According to GGA-PBEsol, ZrHf2B6 in P6/mmm has a conventional cell volume (9 atoms) of 88.64 Å³ and a volume per atom of 9.849 Å³.